Crystal	Symmetry	System	Method	Remark	Result
orthorhombic CoPa2SnO8 (cobalt protactinium tin oxide)	Cmmm	-	r2SCAN+U	-	average net Bader charge per Co atom 1.45 e; average net Bader charge per Pa atom 3.00 e; average net Bader charge per Sn atom 2.59 e; average net Bader charge per O atom -1.25 e
Sr2LaF8	Immm	-	DFT-r2SCAN	-	absolute difference between majority- and minority-spin VBM energies 0.10 eV; absolute difference between majority- and minority-spin CBM energies 5.61 eV
RbFeTeO6	P312	-	r2SCAN+U	-	DOS effective mass m_d* of the conduction band 3.1 m_0; N_c at 300 K 1.4e+20 per cm³; energy offset of the next same-spin conduction band 0.46 eV; separation between E_c↑ and E_c↓ 0.43 eV; hole mass 9.7 m_0; m*_DOS,h 15 m_0
orthorhombic RbAgSe4 (rubidium silver selenide)	P2_12_12_1	P_Se center, 4a site at (0.14, 0.36, 0.82)	DFT-HSE06	-	(+/0) level relative to the valence band maximum 0.62 eV; (+/0) level's depth below the conduction band minimum 1.32 eV; (0/−) level relative to the valence band maximum 1.11 eV; (0/−) level's depth below the conduction band minimum 0.84 eV
cubic ordered InAs0.25P0.75	Pm-3m	-	DFT-HSE06	doubtful: the k-mesh, or the interpolation on it, may be too coarse	density of states N(E) averaged over approximately E_F ± 0.2 eV 0.349 states/eV per atom
tetragonal Ca-Ru-Sn compound CaRuSn	P4/nmm	-	DFT-r2SCAN	-	Re ε_r at 633 nm wavelength -0.05; Im(ε) at 633 nm 16
orthorhombic InBa2SbTe5	Pnma	-	r2SCAN+rVV10	-	number of electrons in occupied 5p states per Ba atom 6.0; occupied Ba 5p band center relative to the valence band maximum -13.11 eV; number of electrons in occupied 5s states per In atom 1.1; occupied In 5s band center relative to the valence band maximum -5.89 eV; number of electrons in occupied 5p states per In atom 1.8; number of electrons in occupied 5s states per Sb atom 1.9
trigonal Rb3CdCr2Cl9 (rubidium cadmium chromium chloride)	P-3m1	-	DFT-HSE06	-	calculated bandgap 1.43 eV
ScAlSi	Cmcm	-	DFT-r2SCAN	-	bulk elastic modulus 104 GPa
LaMnSbO6	P312	at 6 GPa	PBEsol+U	-	highest spin moment of any atom 2.844 μ_B
tetragonal RbGdTe4 (rubidium gadolinium telluride)	P4/nbm	-	DFT-HSE06	-	highest spin moment of any atom 6.902 μ_B
trigonal Al4Ga2P5As	P3m1	-	TASK	-	hole eff. mass (directional harmonic avg.) 0.408 m_0; median energy of optical transitions 5.872 eV
monoclinic Ba-Zn-Al compound Ba3Zn2Al4	C2/m	-	DFT-r2SCAN	-	ω_p 2.30 eV; rms electron group velocity at E_F 3.55 ×10⁵ m/s; product of resistivity and mean free path 35.7 ×10⁻¹⁶ Ω m²; lowest plasma frequency ω_p 1.80 eV; maximum Drude plasma frequency 2.68 eV; resistivity × MFP along the best axis 25.7 ×10⁻¹⁶ Ω m²
HfSiO4 glass	-	Ga_Si center	DFT-HSE06	this method missed its lab check; a learned potential made the glass; only 3 of 6 sites gave a value; often inside a band	trap level σ over sites (vertical transition -2 → -3, energies from E_v) 0.36 eV
trigonal Ge3Te2Se	P3m1	-	r2SCAN+rVV10	-	vibrational Helmholtz energy A_vib at 50 K 19 meV atom⁻¹; vibrational Helmholtz energy A_vib at 100 K 13 meV atom⁻¹; vibrational Helmholtz energy A_vib at 200 K -15 meV atom⁻¹; vibrational Helmholtz energy A_vib at 298 K -54 meV atom⁻¹; vibrational Helmholtz energy A_vib at 600 K -218 meV atom⁻¹; vibrational Helmholtz energy A_vib at 1000 K -496 meV atom⁻¹
La2ZnO4	Pnma	(210) surface	DFT-r2SCAN	-	surface ionization energy 4.94 eV
tetragonal Ag2BaSiS4	I-42m	-	AFQMC on the volume (with the RPA's size correction)	-	volume from auxiliary-field quantum Monte Carlo 22.68 A^3/atom; relative AFQMC correction to the equilibrium volume -1.7 %; bulk modulus from auxiliary-field quantum Monte Carlo 52.1 GPa
tetragonal La-Au-Ga compound La6AuGa	I4/mmm	-	DFT-r2SCAN	-	calculated bandgap 0.00 eV
rhombohedral CaSc2TiO6 (calcium scandium titanium oxide)	R3	-	MACE-MPA-0 (machine-learned potential)	-	bulk elastic modulus 147 GPa
cubic AlTa3N4 (aluminum tantalum nitride)	Pm-3m	-	DFT-r2SCAN	-	DOS at E_F 0.44 per eV per atom
orthorhombic TiP2 (titanium phosphide)	Pnma	-	DFT-r2SCAN	-	∂P_a/∂T at constant strain at 300 K 4.0 MPa/K; thermal pressure slope ∂P_th/∂T along b at 300 K 3.8 MPa/K; temperature derivative of thermal pressure in the c direction at 300 K 4.3 MPa/K
cubic Ir-Sn compound Ir7Sn	Fm-3m	uniaxial strain ε = +1.6% along [110]	DFT-HSE06	-	density of states N(E) averaged over approximately E_F ± 0.2 eV 0.514 states/eV per atom
orthorhombic Lu2Mo3O12 (lutetium molybdenum oxide)	Pbcn	-	DFT-r2SCAN	-	electron m* (∥ b) 1.4 m_0; electron effective mass along the c axis 1.4 m_0; electron effective mass m_e* along the a direction 22 m_0
monoclinic SnVO2 (tin vanadium oxide)	C2/m	-	r2SCAN+U	-	averaged Sn self-IFC 98 N/m; averaged V self-IFC 257 N/m; averaged O self-IFC 161 N/m